| compound | space group | functional | unit-cell volume [Å³] | number of formula units Z |
|---|---|---|---|---|
| Pb4MgTe2S2Se | No. 12 | hybrid DFT (HSE06) | 569.7 | 2 |